We ran r²SCAN on Ag3Ge3P6Sn2 (I-43m) and found that its unit cell volume (56 atoms) is 1172 Å³ and its volume per atom is 20.92 Å³.
When Re2SSe3 (P-1) is calculated with r²SCAN, the unit cell volume (12 atoms) is 258.7 Å³.
We ran rMS-RPBEl on AlAu4U (F-43m) and found that its unit cell volume is 466.8 Å³ and its number of atoms in the cell is 24.
When AuInNi2 (P4/mmm) is calculated with AM05, the unit cell volume (4 atoms) is 56.38 Å³.
When Au2Zr (P6/mmm) is calculated with r²SCAN, the unit cell volume (3 atoms) is 55.56 Å³ and the volume per atom is 18.52 Å³.
When Cs2Li2BrCl3 (P-4m2) is calculated with PBEsol, the unit cell volume is 230.5 Å³ and the number of formula units Z is 1.
We ran PBE on CdMgSSe (Pmm2) and found that its unit cell volume is 105.4 Å³ and its number of formula units Z is 1.
We ran HSE06 on BiRu3SbTi2 (Cm) and found that its unit cell volume (Z = 2) is 237.7 Å³ and its volume per atom is 16.98 Å³.
We ran PBEsol on In4NPSb2 (Pmm2) and found that its unit cell volume (Z = 1) is 211.8 Å³ and its volume per atom is 26.48 Å³.
We ran HSE06 on Pt2SnU2 (P4/mbm) and found that its unit cell volume is 224.1 Å³, its number of formula units Z is 2 and its volume per atom is 22.41 Å³.
We ran WC on SrAu2Al2 (P4/nmm) and found that its unit cell volume (Z = 2) is 210.3 Å³ and its volume per atom is 21.03 Å³.
When In4P3As (Amm2) is calculated with PBE, the unit cell volume is 435.2 Å³, the number of formula units Z is 2 and the volume per atom is 27.20 Å³.
We ran PBEsol on Sr3ZrTi2O9 (P4/mmm) and found that its unit cell volume is 189.7 Å³, its number of formula units Z is 1 and its volume per atom is 12.65 Å³.
We ran HSE06 on KCuC2 (P42/mmc) and found that its unit cell volume (Z = 2) is 189.0 Å³.
We ran PET-MAD-S 1.6+D3(BJ) (machine-learned potential) on PtSeSr2 (P4/mmm) and found that its unit cell volume is 116.5 Å³ and its number of formula units Z is 1.
When AlAu2Sn (P2_1/m) is calculated with r²SCAN, the unit cell volume is 155.1 Å³, the number of atoms in the cell is 8 and the volume per atom is 19.39 Å³.
We ran PBEsol on Al4InP5 (I-4) and found that its unit cell volume (20 atoms) is 426.2 Å³ and its volume per atom is 21.31 Å³.
When L12 Ni3Ti (Pm-3m) is calculated with PBEsol, the unit cell volume (Z = 1) is 44.98 Å³.
When O14V2W3 (P2_1/m) is calculated with r²SCAN+D4, the unit cell volume is 984.2 Å³, the number of atoms in the cell is 76 and the volume per atom is 12.95 Å³.
When AlNb2Sc (P4/mmm) is calculated with HISS, the unit cell volume is 73.40 Å³ and the number of formula units Z is 1.
We ran r²SCAN on ZnLaLuSiO6 (R3) and found that its unit cell volume (hexagonal axes) is 326.5 Å³ and its number of atoms in the cell is 30.
We ran r²SCAN+rVV10 on I4Tl2Zn (P2_1) and found that its unit cell volume (14 atoms) is 541.9 Å³.
We ran SevenNet-l3i5+D3(BJ) (machine-learned potential) on Bi2Sb2Se3Te3 (Cm) and found that its unit cell volume is 593.9 Å³ and its number of formula units Z is 2.
When CdP4 (P21/c) is calculated with r²SCAN+rVV10, the unit cell volume (Z = 2) is 203.7 Å³ and the volume per atom is 20.37 Å³.
When AlGa2InPSb3 (P1) is calculated with PBEsol, the unit cell volume is 223.1 Å³ and the number of atoms in the cell is 8.
When Cr2FeGa (F-43m) is calculated with PBEsol (remark: doubtful), the unit cell volume (16 atoms) is 184.4 Å³ and the volume per atom is 11.52 Å³.
When HgI3PZn2 (Pm) is calculated with r²SCAN+SOC, the unit cell volume (Z = 1) is 233.2 Å³.
When Cd5Pt5Sr2 (P-6m2) is calculated with PET-OMat-S (machine-learned potential), the unit cell volume (12 atoms) is 261.8 Å³.
We ran r²SCAN on YAlSi (P-62m) and found that its unit cell volume is 175.4 Å³ and its number of atoms in the cell is 9.
We ran PBEsol+D3 on cubic AlAs and found that its unit cell volume is 183.7 Å³ and its number of atoms in the cell is 8.
When Ba4CaO5 (I4/m) is calculated with PBEsol, the unit cell volume is 384.4 Å³ and the number of formula units Z is 2.
When Ca2LaNi (P4mm) is calculated with r²SCAN+rVV10, the unit cell volume (Z = 1) is 121.9 Å³.